DFT results

Compound	Space group	Case	Theory	Remark	Result
monoclinic Bi1 La1 Pd1 S5	P2₁	-	PET-MAD, harmonic, on a structure that the potential relaxed and DFT didn't	-	minimum optical mode frequency at Γ from a machine-learning force field (MLFF, imaginary modes negative) 34 1/cm; MLIP highest zone-center phonon frequency without the non-analytical correction 439 1/cm; MLIP-predicted frequency of the softest cell-doubling mode (negative for an unstable mode) 19 1/cm; most negative phonon frequency (MLIP, 0 if no imaginary modes) 0 1/cm; maximum phonon frequency (machine-learning potential) 439 1/cm; ⟨ωph⟩ (ML potential) 183 1/cm
orthorhombic Rh3 Sb1 Te5	Pnma	-	r2SCAN+rVV10	-	V/N 23.5 Å³/atom
C9H17NO2	P-1	-	r2SCAN+rVV10	-	DOS effective mass md* of the conduction band 4.8 m₀; electron effective density of states (Nc) at 300 K 2.6e+20 per cm³; energy distance from the lowest conduction band to the next 0.21 eV; valence-band hole effective mass 13 m₀; valence-band density-of-states effective mass 11 m₀; Nv at 300 K 8.7e+20 per cm³
orthorhombic Ag3 Ga1 In2	Cmcm	-	DFT-r2SCAN	-	V/N 20.4 Å³/atom
BeO(101̄0)/PaOBr₃(001) heterostructure	-	-	r2SCAN+rVV10 with HSE06 band edges	-	ΔEv (BeO relative to PaOBr₃) -0.41 eV; ΔEc (BeO relative to PaOBr₃) 6.38 eV
wurtzite-stannite Ag₂HgSnSe₄	-	Hg_Ag center	r2SCAN+rVV10 with HSE06 band edges	-	(+1/0) CTL above the VBM 0.43 eV; (+1/0) CTL below the CBM 0.01 eV
tetragonal As4 Be1 Ca1 Si2	I4̄	-	AFQMC on cohesion (against r2SCAN)	-	auxiliary-field quantum Monte Carlo correction to the cohesive energy -0.02 eV per atom
Ca2AgIn5	Cmcm	-	DFT-r2SCAN	-	n(Ag 4d) per atom summed over filled states 9.8; DOS-weighted average of E − EF over occupied Ag 4d states -5.10 eV; n(In 5s) per atom summed over filled states 1.2; DOS-weighted average of E − EF over occupied In 5s states -5.62 eV; n(In 5p) per atom summed over filled states 2.4; DOS-weighted average of E − EF over occupied In 5p states -2.93 eV
Nb2Co3Rh3	Fmmm	-	DFT-r2SCAN	-	density of states N(E) averaged over approximately EF ± 0.4 eV 0.748 states/eV per atom; highest zone-center phonon frequency of the computed cell 273.8 1/cm; NbRh₃–NbCo₃ mixing energy (Pm3̄m endmembers as reference) 35.68 meV atom⁻¹
tetragonal As1 Mn1 Na1	P4/nmm	600 K	DFT-r2SCAN	-	phonon frequency at 50% of cumulative κ_lat (grain size 100 nm) 69 1/cm; phonon frequency at 90% of cumulative κ_lat (grain size 100 nm) 155 1/cm
tetragonal As2 Cd1 K2 Yb1	P4̄m2	-	DFT-HSE06	-	theoretical band gap 1.06 eV
WSTe/SnS heterobilayer	-	-	r2SCAN+rVV10	-	interface binding energy 19.1 meV/Å^2; interlayer spacing 3.63 angstrom; dipole-induced potential step at the interface -0.112 eV
Ca3BiP	Pnma	electrons	r2SCAN + SOC	-	300 K Seebeck coefficient when doped to 1e+18 carriers per cubic centimeter -442 uV/K; 300 K Seebeck coefficient when doped to 1e+19 carriers per cubic centimeter -262 uV/K; 300 K Seebeck coefficient when doped to 1e+20 carriers per cubic centimeter -114 uV/K; 300 K Seebeck coefficient when doped to 1e+21 carriers per cubic centimeter -39 uV/K
PdPtCuAl	F-43m	-	DFT-r2SCAN	-	free-carrier plasma frequency 7.04 eV; RMS Fermi velocity 8.25 ×10⁵ m/s; figure of merit ρ0λ 8.81 ×10⁻¹⁶ Ω m²
triclinic Co1 Gd7 I12	P1	-	r2SCAN+rVV10	-	formation energy from the elements -1.39 eV per atom
orthorhombic Ba2 Bi1 Cs1 O5	Immm	-	DFT-r2SCAN	-	mean atoms-in-molecules (AIM) charge on Cs 0.83 e; mean atoms-in-molecules (AIM) charge on Ba 1.55 e; mean atoms-in-molecules (AIM) charge on Bi 2.50 e; mean atoms-in-molecules (AIM) charge on O -1.29 e
trigonal Mn3 O11 Ta6	P3̄m1	-	r2SCAN+U	-	formation energy from the elements -2.45 eV per atom
SnSe/MoSSe heterobilayer	-	-	HSE06 with r2SCAN's spin-orbit shift	-	theoretical bandgap of MoSSe 1.94 eV; theoretical bandgap of SnSe 1.51 eV
Pm-3m RbCaF3(100) on Fm-3m CsH(100)	-	-	r2SCAN+rVV10 with HSE06 band edges	-	ΔEv (RbCaF₃ relative to CsH) -4.40 eV; ΔEc (RbCaF₃ relative to CsH) 1.09 eV
monoclinic Ba1 Cl4 Pu1	C2/c	-	r2SCAN+rVV10	-	DOS effective mass md* of the conduction band 5.5 m₀; electron effective density of states (Nc) at 300 K 3.3e+20 per cm³; energy difference from the first conduction band to the next with the same spin 0.04 eV; absolute energy difference between the majority- and minority-spin conduction band edges 0.54 eV; valence-band hole effective mass 43 m₀; valence-band density-of-states effective mass 21 m₀
monoclinic Al1 H1 Se2	Pm	-	diffusion Monte Carlo on cohesion (with LDA's fixed nodes, against r2SCAN)	-	change in cohesive energy on going from DFT to diffusion QMC 0.02 eV per atom
SnF₄(001)/InGaO₃(112̄0) heterostructure	-	-	r2SCAN+rVV10 with HSE06 band edges	-	ΔEv (SnF₄ relative to InGaO₃) -4.21 eV; ΔEc (SnF₄ relative to InGaO₃) -1.96 eV
rutile ZnF2	P42/mnm	Al on Zn's site	DFT-HSE06	-	(+1/0) CTL above the VBM 6.04 eV; (+1/0) CTL below the CBM 0.11 eV
Ba2Pd5Sb4	Fmmm	-	r2SCAN+rVV10	-	V/N 24.4 Å³/atom
cubic B6 Ni20 Ta3	Fm3̄m	dilute-limit Mg incorporation	DFT-r2SCAN	it replaces Ta; with a chemical potential of -1.67 eV for the replaced atom	enthalpy of dissolution of the solute from its elemental form -0.77 eV
LiTl2CrBr6	P21/c	-	r2SCAN+U+rVV10	-	modulus of the Cr atomic spin moment with SO coupling 2.90 Bohr magnetons
monoclinic Ca1 Mo5 O8	P2₁/c	-	r2SCAN+U	-	V/N 12.7 Å³/atom
rhombohedral Fe1 O6 Rh1 Tl2	R3	-	r2SCAN+U	-	V/N 11.7 Å³/atom
CoGeTeO6	P-31c	-	r2SCAN+U	-	elastic stiffness constant C11 339 GPa; elastic stiffness constant C12 158 GPa; elastic stiffness constant C13 76.2 GPa; elastic stiffness constant C33 186 GPa; elastic stiffness constant C44 56.6 GPa; elastic stiffness constant C15 -6.8 GPa
orthorhombic Ga4 Pd2 Y5	Pbam	-	DFT-r2SCAN	-	n(Y 4d) per atom summed over filled states 2.0; DOS-weighted average of E − EF over occupied Y 4d states -2.28 eV; n(Pd 4d) per atom summed over filled states 9.2; DOS-weighted average of E − EF over occupied Pd 4d states -3.77 eV; n(Ga 4s) per atom summed over filled states 1.2; DOS-weighted average of E − EF over occupied Ga 4s states -6.30 eV
monoclinic Ca1 I5 Rb1 Zn1	C2/c	-	r2SCAN+rVV10	-	mean Bader atomic volume of rubidium 31.0 Å^3; mean Bader atomic volume of calcium 14.7 Å^3; mean Bader atomic volume of zinc 15.6 Å^3; mean Bader atomic volume of iodine 54.4 Å^3
tetragonal Ge1 O3 Ti1	I4/m	-	r2SCAN + SOC	-	valence-band spin splitting Δv 0.00 meV; valence-band linear Rashba/Dresselhaus spin-splitting coefficient 0.00 eV Å; conduction-electron spin splitting 0.00 meV; conduction band spin splitting parameter αc 0.00 eV Å